Computed values

With DFT (r2SCAN), we obtain for CaIr2SiAs (space group P4/nmm, tetragonal) a states at the Fermi level per eV per atom of its element (Ca 3d) of 0.39, a states at the Fermi level per eV per atom of its element (Ir 5d) of 0.43, a states at the Fermi level per eV per atom of its element (Si 3p) of 0.28, a states at the Fermi level per eV per atom of its element (As 4s) of 0.070 and a states at the Fermi level per eV per atom of its element (As 4p) of 0.42.
Calculations on AgPd2Te4 (space group P2/m, monoclinic) with r2SCAN+rVV10 yield a states at the Fermi level per eV per atom of its element (Ag 4d) of 0.060, a states at the Fermi level per eV per atom of its element (Pd 4d) of 0.31, a states at the Fermi level per eV per atom of its element (Te 5s) of 0.030 and a states at the Fermi level per eV per atom of its element (Te 5p) of 0.44.
With DFT (r2SCAN), we obtain for SrLaMg2Ni (space group P4/mmm, tetragonal) a states at the Fermi level per eV per atom of its element (Sr 4d) of 0.57, a states at the Fermi level per eV per atom of its element (La 5d) of 0.57, a states at the Fermi level per eV per atom of its element (La 4f) of 0.10 and a states at the Fermi level per eV per atom of its element (Ni 3d) of 0.21.
Calculations on η-TiNi3 (space group P63/mmc) with DFT (r2SCAN) yield a states at the Fermi level per eV per atom of its element (Ti 3d) of 0.13 and a states at the Fermi level per eV per atom of its element (Ni 3d) of 0.12.
Calculations on YPd2Sn2 (space group P4/nmm) with DFT (r2SCAN) yield a states at the Fermi level per eV per atom of its element (Y 4d) of 0.82, a states at the Fermi level per eV per atom of its element (Pd 4d) of 0.27, a states at the Fermi level per eV per atom of its element (Sn 5s) of 0.060 and a states at the Fermi level per eV per atom of its element (Sn 5p) of 0.42.
Calculations on CaLaPt2P2 (space group P-3m1, trigonal) with DFT (r2SCAN) yield a states at the Fermi level per eV per atom of its element (Ca 3d) of 0.090, a states at the Fermi level per eV per atom of its element (La 5d) of 0.15, a states at the Fermi level per eV per atom of its element (La 4f) of 0.040, a states at the Fermi level per eV per atom of its element (Pt 5d) of 0.16 and a states at the Fermi level per eV per atom of its element (P 3p) of 0.19.
With DFT (r2SCAN), we obtain for CaIrAl2 (space group Cmcm, orthorhombic) a states at the Fermi level per eV per atom of its element (Ca 3d) of 0.29, a states at the Fermi level per eV per atom of its element (Ir 5d) of 0.35 and a states at the Fermi level per eV per atom of its element (Al 3p) of 0.41.
Calculations on ScNb3In2C2 (space group P3m1, trigonal) with DFT (r2SCAN) yield a states at the Fermi level per eV per atom of its element (Sc 3d) of 0.19, a states at the Fermi level per eV per atom of its element (Nb 4d) of 0.45, a states at the Fermi level per eV per atom of its element (In 5s) of 0.009, a states at the Fermi level per eV per atom of its element (In 5p) of 0.11 and a states at the Fermi level per eV per atom of its element (C 2p) of 0.037.
Calculations on Zr2GeSb (space group R-3m, rhombohedral) with DFT (r2SCAN) yield a states at the Fermi level per eV per atom of its element (Zr 4d) of 0.81, a states at the Fermi level per eV per atom of its element (Ge 4s) of 0.009, a states at the Fermi level per eV per atom of its element (Ge 4p) of 0.12, a states at the Fermi level per eV per atom of its element (Sb 5s) of 0.008 and a states at the Fermi level per eV per atom of its element (Sb 5p) of 0.18.
Calculations on V2Ir9Cu (space group P4/mmm) with DFT (r2SCAN) yield a states at the Fermi level per eV per atom of its element (V 3d) of 0.51, a states at the Fermi level per eV per atom of its element (Ir 5d) of 0.65 and a states at the Fermi level per eV per atom of its element (Cu 3d) of 0.30.
Calculations on PrNiIn4 (space group Cmcm) with DFT (r2SCAN) yield a states at the Fermi level per eV per atom of its element (Pr 5d) of 0.58, a states at the Fermi level per eV per atom of its element (Ni 3d) of 0.39, a states at the Fermi level per eV per atom of its element (In 5s) of 0.057 and a states at the Fermi level per eV per atom of its element (In 5p) of 0.23.
With r2SCAN+rVV10, we obtain for BaCuS3 (space group P2_1, monoclinic) a states at the Fermi level per eV per atom of its element (Ba 5d) of 0.11, a states at the Fermi level per eV per atom of its element (Cu 3d) of 0.66 and a states at the Fermi level per eV per atom of its element (S 3p) of 0.57.
Calculations on SrScAs (space group I4/mmm) with r2SCAN+rVV10 yield a states at the Fermi level per eV per atom of its element (Sr 4d) of 0.64, a states at the Fermi level per eV per atom of its element (Sc 3d) of 0.81, a states at the Fermi level per eV per atom of its element (As 4s) of 0.008 and a states at the Fermi level per eV per atom of its element (As 4p) of 0.045.
With DFT (r2SCAN), we obtain for Ca2Pd3In5 (space group Cmc2_1, orthorhombic) a states at the Fermi level per eV per atom of its element (Ca 3d) of 0.37, a states at the Fermi level per eV per atom of its element (Pd 4d) of 0.21, a states at the Fermi level per eV per atom of its element (In 5s) of 0.074 and a states at the Fermi level per eV per atom of its element (In 5p) of 0.51.
With r2SCAN+rVV10, we obtain for NaSbPo2 (space group C2/c) a states at the Fermi level per eV per atom of its element (Sb 5s) of 0.007, a states at the Fermi level per eV per atom of its element (Sb 5p) of 0.013 and a states at the Fermi level per eV per atom of its element (Po 6p) of 0.019.
Calculations on La2Cu2In (space group P4/mbm, tetragonal) with DFT (r2SCAN) yield a states at the Fermi level per eV per atom of its element (La 5d) of 0.97, a states at the Fermi level per eV per atom of its element (La 4f) of 0.10, a states at the Fermi level per eV per atom of its element (Cu 3d) of 0.073, a states at the Fermi level per eV per atom of its element (In 5s) of 0.022 and a states at the Fermi level per eV per atom of its element (In 5p) of 0.60.
Calculations on tetragonal Zr2Cu with DFT (r2SCAN) yield a states at the Fermi level per eV per atom of its element (Zr 4d) of 0.55 and a states at the Fermi level per eV per atom of its element (Cu 3d) of 0.085.
With DFT (r2SCAN), we obtain for VRuP (space group P2_1/m, monoclinic) a states at the Fermi level per eV per atom of its element (V 3d) of 0.77, a states at the Fermi level per eV per atom of its element (Ru 4d) of 0.35 and a states at the Fermi level per eV per atom of its element (P 3p) of 0.083.
Calculations on Sc4GeSbTe2 (space group P2/m, monoclinic) with DFT (r2SCAN) yield a states at the Fermi level per eV per atom of its element (Te 5p) of 0.052.
With DFT (r2SCAN), we obtain for Ca2MgPd3Ga4 (space group P-4m2, tetragonal) a states at the Fermi level per eV per atom of its element (Ca 3d) of 0.44, a states at the Fermi level per eV per atom of its element (Pd 4d) of 0.25, a states at the Fermi level per eV per atom of its element (Ga 4s) of 0.059 and a states at the Fermi level per eV per atom of its element (Ga 4p) of 0.70.
With DFT (r2SCAN), we obtain for FeNi4Rh (space group P6/mmm, hexagonal) a states at the Fermi level per eV per atom of its element (Fe 3d) of 0.27, a states at the Fermi level per eV per atom of its element (Ni 3d) of 0.72 and a states at the Fermi level per eV per atom of its element (Rh 4d) of 0.32.
With DFT (r2SCAN), we obtain for Ba2RhPt3As4 (space group P-4m2, tetragonal) a states at the Fermi level per eV per atom of its element (Ba 5d) of 0.42, a states at the Fermi level per eV per atom of its element (Rh 4d) of 1.12, a states at the Fermi level per eV per atom of its element (Pt 5d) of 0.40, a states at the Fermi level per eV per atom of its element (As 4s) of 0.061 and a states at the Fermi level per eV per atom of its element (As 4p) of 0.45.
With DFT (r2SCAN), we obtain for Ag4Au3Sn (space group Immm) a states at the Fermi level per eV per atom of its element (Ag 4d) of 0.051, a states at the Fermi level per eV per atom of its element (Au 5d) of 0.082, a states at the Fermi level per eV per atom of its element (Sn 5s) of 0.13 and a states at the Fermi level per eV per atom of its element (Sn 5p) of 0.59.
Calculations on Ba3Sr6Pt (space group R-3m, rhombohedral) with DFT (r2SCAN) yield a states at the Fermi level per eV per atom of its element (Ba 5d) of 0.93, a states at the Fermi level per eV per atom of its element (Sr 4d) of 0.48 and a states at the Fermi level per eV per atom of its element (Pt 5d) of 0.049.